First-principles data

At the PBEsol level, Al2NbW5 (Cmmm, orthorhombic) shows a unit cell volume (32 atoms) of 499.9 Å³. At the PBEsol level, Y2AuAg3 (P4mm, tetragonal) shows a volume of the unit cell (6 atoms) of 122.5 Å³.